Formula	Space group	Case	Theory	Remark	Result
Cd3Te2Se	Cc, No. 9	Te vacancy (VTe), 4a site at (0.38, 0.25, 0.64)	r²SCAN+rVV10 with HSE06 band edges	further charges may be stable	transition level above valence band (+2/0) 0.80 eV; transition level below conduction band (+2/0) 0.66 eV
3C-SiC	F-43m, No. 216	substitutional Ru on the C site (RuC)	hybrid DFT (HSE06)	-	transition level above valence band (+2/+1) 0.61 eV; transition level below conduction band (+2/+1) 1.62 eV; transition level above valence band (+1/0) 0.93 eV; transition level below conduction band (+1/0) 1.30 eV
ZnMgLa2Te5	Cmc21, No. 36	substitutional Li on the Zn site (LiZn)	r²SCAN+rVV10 with HSE06 band edges	-	transition level above valence band (0/-1) 0.02 eV; transition level below conduction band (0/-1) 1.36 eV
La2Ta3O8S2	Pnnm	F on O's site, site 8h at 0.21 0.72 0.25	hybrid DFT (HSE06)	further charges may be stable	transition level above valence band (+1/0) 1.22 eV; transition level below conduction band (+1/0) 0.58 eV
MgMoTeO6	P21212	O vacancy, site 4c at 0.15 0.28 0.57	r²SCAN+rVV10 with HSE06 band edges	further charges may be stable	transition level above valence band (+2/+1) 2.73 eV; transition level below conduction band (+2/+1) 1.46 eV; transition level above valence band (+1/-2) 3.34 eV; transition level below conduction band (+1/-2) 0.85 eV
V2Ca2O7	C2/m, No. 12	substitutional Dy on the Ca site (Dy_Ca)	hybrid DFT (HSE06)	further charges may be stable; 4f levels left out	transition level above valence band (+1/0) 3.76 eV; transition level below conduction band (+1/0) 1.02 eV
wurtsalt ZrZnN2	-	substitutional Al on the Zr site (AlZr)	r²SCAN with HSE06 band edges	-	transition level above valence band (0/-1) 0.01 eV; transition level below conduction band (0/-1) 3.20 eV
Bi3LaTe6	P21/m, No. 11	Bi interstitial (Bi_i)	hybrid DFT (HSE06)	further charges may be stable	transition level above valence band (+3/+2) 0.46 eV; transition level below conduction band (+3/+2) 0.67 eV; transition level above valence band (+2/+1) 0.51 eV; transition level below conduction band (+2/+1) 0.62 eV
Cd4TeSe3	R3m, No. 160	Te-on-Cd antisite (TeCd), 3a site at (0, 0, 0.49)	hybrid DFT (HSE06)	further charges may be stable	transition level above valence band (+1/0) 0.12 eV; transition level below conduction band (+1/0) 0.79 eV
quartz-type GeO2	-	F–Y complex (FO–YGe)	PBE0	the host may rearrange around F_O–Y_Ge(+2)	transition level above valence band (+2/+1) 0.99 eV
Ba3P6O6N8	P-3	La on Ba's site, site 1a at 0 0 0	hybrid DFT (HSE06)	-	transition level above valence band (+1/-1) 3.52 eV; transition level below conduction band (+1/-1) 2.51 eV; transition level above valence band (-1/-3) 4.02 eV; transition level below conduction band (-1/-3) 2.00 eV
ZrHf3S8	R-3m, No. 166	substitutional Nb on the Zr site (NbZr)	r²SCAN+rVV10 with HSE06 band edges	further charges may be stable	transition level above valence band (+1/0) 1.09 eV; transition level below conduction band (+1/0) 0.61 eV
Sr3O(CO4)	I4/mcm	F on O's site, site 4c at 0 0 0	hybrid DFT (HSE06)	further charges may be stable	transition level above valence band (+1/0) 6.08 eV; transition level below conduction band (+1/0) 0.50 eV
InGeTe3	P-31m, No. 162	substitutional I on the Te site (ITe)	r²SCAN+rVV10 with HSE06 band edges	-	transition level above valence band (+1/0) 1.04 eV; transition level below conduction band (+1/0) 0.01 eV
Sr2O(CN2)	R-3m	F on O's site	hybrid DFT (HSE06)	further charges may be stable	transition level above valence band (+1/0) 4.53 eV; transition level below conduction band (+1/0) 0.38 eV
glassy Al40O60	-	substitutional Sc on the Al site (ScAl), avg. over sites	hybrid DFT (HSE06)	this method failed its lab check; a learned potential made the glass; the carrier often lies away from the defect	transition level above valence band (+1/0) 0.55 eV; transition level below conduction band (+1/0) 4.91 eV
inverse spinel SnZn2O4	P4122, No. 91	substitutional Al on the Sn site (AlSn)	hybrid DFT (HSE06)	-	transition level above valence band (+1/-1) 0.97 eV; transition level below conduction band (+1/-1) 2.35 eV
baddeleyite (ZrO2)	-	Sc–Ta complex (ScZr–TaZr)	DFT (r2SCAN)	-	transition level above valence band (0/-1) 4.06 eV
TiSi2O6	C2/c, No. 15	O vacancy (VO), on the 8f position with (x, y, z) = (0.14, 0.49, 0.96)	DD-RSH-CAM	-	transition level above valence band (+2/+1) 4.08 eV; transition level below conduction band (+2/+1) 3.37 eV; transition level above valence band (+1/0) 6.45 eV
NbLaBa2O6	C2/m, No. 12	La-on-Ba antisite (LaBa)	r²SCAN with HSE06 band edges	further charges may be stable	transition level above valence band (+1/0) 4.10 eV
CdZn4Se5	R3m	Nd on Cd's site	hybrid DFT (HSE06)	4f levels left out	transition level above valence band (+1/0) 1.89 eV; transition level below conduction band (+1/0) 0.02 eV
glassy O60Sr20Ti20	-	substitutional F on the O site (FO), avg. over sites	hybrid DFT (HSE06)	this method failed its lab check; a learned potential made the glass; the carrier often lies away from the defect	transition level above valence band (0/-1) 3.91 eV; transition level below conduction band (0/-1) 0.89 eV; transition level above valence band (+1/-1) 3.94 eV; transition level below conduction band (+1/-1) 0.87 eV
CuHoS2	Pnma, No. 62	substitutional F on the S site (FS), Wyck. 4c, x/a = 0.3, y/b = 0.25, z/c = 0.26	hybrid DFT (HSE06)	4f levels left out	transition level above valence band (+1/-1) 2.35 eV; transition level below conduction band (+1/-1) 0.28 eV
ZrHfO4	Pc, No. 7	O–O complex (O_i–O_i), modeled as an ordered alloy	PBE0	O_i–O_i(-4) may not be converged	transition level above valence band (0/-4) 2.58 eV
Sr2AlNbO6	Fm-3m	Si on Al's site	hybrid DFT (HSE06)	further charges may be stable	transition level above valence band (+1/0) 4.11 eV; transition level below conduction band (+1/0) 0.41 eV
InScO3	R-3, No. 148	substitutional Cl on the O site (ClO)	hybrid DFT (HSE06)	further charges may be stable	transition level above valence band (+1/-1) 4.82 eV; transition level below conduction band (+1/-1) 0.05 eV
Ir2CaP2	P3221, No. 154	substitutional Ge on the P site (GeP)	r²SCAN with HSE06 band edges	-	transition level above valence band (0/-1) 0.01 eV; transition level below conduction band (0/-1) 0.72 eV
Sr2BaF6	I4/mmm, No. 139	substitutional Sm on the Sr site (SmSr)	hybrid DFT (HSE06)	4f levels left out	transition level above valence band (+1/0) 7.99 eV; transition level below conduction band (+1/0) 0.67 eV
CdSnSbP	Cc	Li on Cd's site	r²SCAN+rVV10 with HSE06 band edges	-	transition level above valence band (0/-1) 0.02 eV; transition level below conduction band (0/-1) 0.57 eV
YPSe3S	P-1, No. 2	Se vacancy (VSe), 2i site at (0.12, 0.53, 0.77)	hybrid DFT (HSE06)	further charges may be stable	transition level above valence band (+2/+1) 0.13 eV; transition level below conduction band (+2/+1) 2.02 eV; transition level above valence band (+1/0) 0.54 eV; transition level below conduction band (+1/0) 1.61 eV
Cs3Y(PO4)2	P21	O vacancy, site 2a at 0.43 0.32 0.99	DD-RSH-CAM	further charges may be stable	transition level above valence band (+2/0) 4.86 eV; transition level below conduction band (+2/0) 3.95 eV
Cd2HgTe3	Cmc21, No. 36	substitutional Li on the Cd site (LiCd)	hybrid DFT (HSE06)	-	transition level above valence band (0/-1) 0.04 eV; transition level below conduction band (0/-1) 1.02 eV